Within r2SCAN meta-GGA, Ta5Si (Cmmm) is found to have a width of the hyperbolic frequency range of 0.00 eV and a mean interband ε″ (800–2500 nm) of 50.

Ta6WMo5 (Immm) was studied in r2SCAN meta-GGA, where its width of the hyperbolic frequency range equals 0.00 eV and its mean interband ε″ (800–2500 nm) equals 29.